Computed values

compound  symmetry  method  volume of the unit cell [Å³]  number of atoms in the cell
SnO2  C2  DFT (LDA)  594.7  24